Formula, Symmetry, Functional, Total magnetic moment per atom [Bohr magnetons per atom]
K2MnF6, Fm-3m, r²SCAN+U, 0.0
Pt3Ti4, I4/mmm, DFT (PBEsol), 0.0
Y3C2, P-3m1, rev-vdW-DF2, 0.0
LuV2O6, P-1, r²SCAN+U, 0.0